Calculations on USbBi (space group No. 129) (+3.6% (100) biaxial strain) with r²SCAN (remark: doubtful: the cells may be in different spin or electronic states, so their differences needn't come from the stated change) yield a density of states within about 0.2 eV of the Fermi energy of 0.705 states/eV per atom, a spin polarisation near the Fermi level of 44.68 %, a maximum local spin moment of 2.405 μ_B and a ΔE vs. the undeformed cell of -10.88 meV per atom.

Calculations on TiIr7 (space group No. 225) (under biaxial strain of +2% in the (001) plane, other dimensions fixed) with r²SCAN yield a density of states within about 0.2 eV of the Fermi energy of 0.623 states/eV per atom, a ΔE vs. the undeformed cell of 27.11 meV per atom and an average of the two in-plane principal stresses (tension taken as positive) of 14.45 GPa.

Calculations on LuPb (space group Cmcm) with r²SCAN+SOC yield a density of states within about 0.2 eV of the Fermi energy of 0.480 states/eV per atom and a mean carrier speed at the Fermi energy of 5.313 10⁵ m/s.

Calculations on NdNiBi (space group F-43m) with PBEsol yield a density of states within about 0.2 eV of the Fermi energy of 2.774 states/eV per atom, a mean carrier speed at the Fermi energy of 0.470 10⁵ m/s, a spin polarisation near the Fermi level of 96.18 % and a maximum local spin moment of 3.106 μ_B.

With PBEsol, we obtain for a (110)-oriented Sc3Ru2Ir surface (space group No. 123) (4.5 Å thick layer) a density of states within about 0.2 eV of the Fermi energy of 1.105 states/eV per atom.

With rVV10, we obtain for PtSeTe (space group No. 12) ([010]–[001] shear strain: +0.75%) a density of states within about 0.2 eV of the Fermi energy of 0.393 states/eV per atom, a ΔE vs. the undeformed cell of 0.190 meV per atom and a shear component of the stress tensor of 0.337 GPa.

With rMS-RPBEl, we obtain for CaCdSn (space group No. 186) a density of states within about 0.2 eV of the Fermi energy of 0.123 states/eV per atom.

Calculations on Zr6WPt (space group I4/mmm) with AM05 yield a density of states within about 0.2 eV of the Fermi energy of 1.094 states/eV per atom.

With HSE06, we obtain for Nb3MoRu2 (space group No. 123) (remark: doubtful) a density of states within about 0.2 eV of the Fermi energy of 0.419 states/eV per atom.

Calculations on Li4Ag3 (space group No. 139) with AM05 yield a density of states within about 0.2 eV of the Fermi energy of 0.313 states/eV per atom.

Calculations on Y3Al (space group Pm-3m) with LDA yield a density of states within about 0.2 eV of the Fermi energy of 1.172 states/eV per atom and a mean carrier speed at the Fermi energy of 3.057 10⁵ m/s.

With r²SCAN, we obtain for MnNi2Al3 (space group No. 123) a density of states within about 0.2 eV of the Fermi energy of 0.427 states/eV per atom, a spin polarisation near the Fermi level of 2.90 % and a maximum local spin moment of 3.144 μ_B.

Calculations on a (100)-oriented MoCo3Ni4 surface (space group No. 139) (8.7 Å thick layer) with PBEsol yield a density of states within about 0.2 eV of the Fermi energy of 1.262 states/eV per atom, a spin polarisation near the Fermi level of -38.11 % and a maximum local spin moment of 1.877 μ_B.

Calculations on YScGa6 (space group P4/mmm) with HSE12s yield a density of states within about 0.2 eV of the Fermi energy of 0.349 states/eV per atom.

Calculations on Ta4NbMo5 (space group No. 123) with LDA yield a density of states within about 0.2 eV of the Fermi energy of 0.650 states/eV per atom.

With OFR2, we obtain for Ir2PbB2 (space group No. 139) (in the Ir2GaB2 lattice) a density of states within about 0.2 eV of the Fermi energy of 0.364 states/eV per atom.

With PBEsol, we obtain for YZn2Sn2 (space group No. 129) a density of states within about 0.2 eV of the Fermi energy of 0.487 states/eV per atom.

Calculations on Sc2AlGa (space group No. 225) with HSE06 yield a density of states within about 0.2 eV of the Fermi energy of 0.326 states/eV per atom, a mean carrier speed at the Fermi energy of 4.586 10⁵ m/s, a GH of 41.98 GPa, a Young's modulus (Voigt–Reuss–Hill average) of 107.1 GPa, an elastic stiffness coefficient c11 of 96.72 GPa and an elastic stiffness coefficient c12 of 70.68 GPa.

With r²SCAN, we obtain for Hf3ScBi2 (space group No. 115) a density of states within about 0.2 eV of the Fermi energy of 0.857 states/eV per atom.

Calculations on MnFeNiGa (space group No. 216) (at 2.5 GPa) with WC yield a density of states within about 0.2 eV of the Fermi energy of 0.619 states/eV per atom, a mean carrier speed at the Fermi energy of 1.631 10⁵ m/s, a spin polarisation near the Fermi level of 84.57 % and a maximum local spin moment of 2.681 μ_B.

With LDA, we obtain for NbMo2S3Te2Se (space group No. 8) a density of states within about 0.2 eV of the Fermi energy of 0.346 states/eV per atom.

Calculations on TiMo4Al (space group No. 12) (+1.5% [001] uniaxial strain, lateral dimensions fixed) with LDA yield a density of states within about 0.2 eV of the Fermi energy of 0.837 states/eV per atom.

Calculations on Mn2CuCoSe4 (space group No. 111) with r²SCAN (remark: doubtful: it relaxed to a cell whose proportions differ from the given one's by over 8%) yield a density of states within about 0.2 eV of the Fermi energy of 0.372 states/eV per atom, a spin polarisation near the Fermi level of 95.87 % and a maximum local spin moment of 4.304 μ_B.

Calculations on C49 ZrSi2 (+1.5% strain applied along the [100] axis) with HSE06 yield a density of states within about 0.2 eV of the Fermi energy of 0.243 states/eV per atom, a ΔE vs. the undeformed cell of 2.579 meV per atom and an applied uniaxial stress (σ > 0 for tension) of 3.010 GPa.

Calculations on a (110)-oriented VW2Ge3Si3 surface (space group No. 107) (9.1 Å thick layer) with r²SCAN+SOC yield a density of states within about 0.2 eV of the Fermi energy of 0.618 states/eV per atom.

Calculations on Nb5Mo4Fe (space group P4/mmm) with r²SCAN yield a density of states within about 0.2 eV of the Fermi energy of 0.649 states/eV per atom, a spin polarisation near the Fermi level of 9.87 % and a maximum local spin moment of 1.910 μ_B.

Calculations on SrMgCu2 (space group No. 160) (in the SrMgZn2 lattice) with HSEsol yield a density of states within about 0.2 eV of the Fermi energy of 0.414 states/eV per atom and a mean carrier speed at the Fermi energy of 7.538 10⁵ m/s.

With r²SCAN, we obtain for YRuIn5 (space group No. 123) a density of states within about 0.2 eV of the Fermi energy of 0.380 states/eV per atom.

Calculations on TaWMo2 (space group No. 44) with vdW-DF-cx yield a density of states within about 0.2 eV of the Fermi energy of 0.437 states/eV per atom and a mean carrier speed at the Fermi energy of 7.432 10⁵ m/s.

Calculations on In4BiSb3 (space group No. 107) (at 1 GPa) with r²SCAN+D4 yield a density of states within about 0.2 eV of the Fermi energy of 0.288 states/eV per atom.

With r²SCAN, we obtain for Ta3Al (space group No. 63) a density of states within about 0.2 eV of the Fermi energy of 0.443 states/eV per atom.

With PBEsol, we obtain for a (010)-oriented ZrTi2WN2 surface (space group No. 38) (13.8 Å thick layer) a density of states within about 0.2 eV of the Fermi energy of 0.739 states/eV per atom.